Calculated properties

Task: estimate the HSE06 hybrid DFT result for BaMnPF (No. 129).
Answer: unit-cell volume 174.4 Å³, number of atoms in the cell 8 and volume per atom 21.80 Å³

Task: estimate the rSCAN result for Sc2SbTe (R3m).
Answer: unit cell volume (hexagonal axes) 309.5 Å³, number of formula units Z 3 and volume per atom 25.79 Å³

Task: estimate the r2SCAN meta-GGA result for Cs4GaAlBi4 (P21/m).
Answer: volume of the unit cell 923.8 Å³ and number of formula units Z 2

Q: What does r2SCAN meta-GGA give for Co3GeSi2 (P21)?
A: The cell volume is 264.2 Å³ and the number of atoms in the cell is 24.

Task: estimate the GGA-PBEsol result for TaVIr10 (Imm2).
Answer: unit cell volume 340.7 Å³, number of atoms in the cell 24 and volume per atom 14.20 Å³

Task: estimate the r2SCAN meta-GGA result for YCu6O8Br (No. 225).
Answer: unit cell volume 778.2 Å³ and number of formula units Z 4

Q: What does rev-vdW-DF2 give for Sn5O6 (No. 14)?
A: The unit cell volume is 394.2 Å³ and the number of atoms in the cell is 22.

Task: estimate the GGA-PBE result for Ru2GeSi (No. 11).
Answer: volume of the unit cell (8 atoms) 115.6 Å³ and volume per atom 14.45 Å³

Task: estimate the GGA-PBEsol result for Ga4AlN5 (No. 160).
Answer: volume of the unit cell (hexagonal axes, 30 atoms) 335.9 Å³ and volume per atom 11.20 Å³

Q: What does r2SCAN meta-GGA give for BaCa2LaMnFeNb2O12 (No. 9)?
A: The volume of the conventional unit cell (80 atoms) is 1019 Å³.

Q: What does vdW-DF-C09 give for GaBAs2 (No. 160)?
A: The unit cell volume (hexagonal axes, Z = 6) is 443.9 Å³.

Q: What does r2SCAN meta-GGA give for SrNiC2 (No. 38)?
A: The volume of the unit cell (8 atoms) is 112.2 Å³ and the volume per atom is 14.03 Å³.

Q: What does GGA-PBEsol give for Au2InBi2Sb (No. 115)?
A: The unit cell volume (6 atoms) is 158.5 Å³.

Q: What does r2SCAN meta-GGA give for V2O3F3 (P1)?
A: The cell volume V is 101.9 Å³ and the number of formula units Z is 1.

Task: estimate the rVV10 result for C15 ZrV2.
Answer: volume of the conventional unit cell 403.0 Å³ and number of formula units Z 8

Task: estimate the r2SCAN meta-GGA result for Cs3Ho2F9 (R3m).
Answer: volume of the unit cell (hexagonal axes) 879.9 Å³ and number of formula units Z 3